Au₅Zn₂Al₃ (P1̄) | r²SCAN | DOS at E_F with SOC 0.27 per eV per atom